DFT results

HfTiON2 in I4mm
functional: r2SCAN shifted to the HSE06 gap
refractive index at 589 nm (E ⊥ c): 2.80
refractive index at 589 nm for light polarized along c: 2.21

monoclinic Mg2K3SbO6 in C2/m, #12
functional: r2SCAN shifted to the HSE06 gap
refractive index n for 589 nm light polarised normal to (001): 1.75
na(589 nm): 1.77
nb(589 nm): 1.78

PbSe in Cm
functional: r2SCAN shifted to the HSE06 gap+SOC
nb(589 nm): 4.42
n (λ = 589 nm, E at 20° to a): 4.40
n at 589 nm along the indicatrix axis 46° from the crystallographic c axis: 4.66
experiment: PbSe (Fm-3m): refractive index = 4.69 (long-wavelength limit, n infinity)

monoclinic CrIn3Tl3Br8 in C2/m, #12
functional: r2SCAN+U+rVV10 shifted to the HSE06 gap
589 nm index of refraction with vibration direction approximately normal to (100): 2.21
n at 589 nm along the indicatrix axis 21° from the crystallographic c axis: 2.26
refractive index at 589 nm in a direction 20° from the b axis: 2.26